Computed values

ZnMnWO6 (space group P42nm) was studied in r2SCAN+U, where its entropy of lattice vibrations at 50 K equals 8.1 J/(mol K), its entropy of lattice vibrations at 100 K equals 33.3 J/(mol K), its entropy of lattice vibrations at 200 K equals 97.2 J/(mol K), its entropy of lattice vibrations at 298 K equals 155.7 J/(mol K), its entropy of lattice vibrations at 600 K equals 288.0 J/(mol K) and its entropy of lattice vibrations at 1000 K equals 396.0 J/(mol K).